compound  space group  functional  lowest plasma frequency of any direction [eV]  highest plasma frequency of any direction [eV]  plasma frequency along a [eV]  plasma frequency along b [eV]  plasma frequency along c [eV]  root-mean-square Fermi velocity [10⁵ m/s]
YMg3Ga2  P6/mmm  r2SCAN  5.00  5.19  5.19  5.19  5.00  6.24
MgTa7O12  R3  PBEsol  0.52  0.99  0.99  0.99  0.52  0.85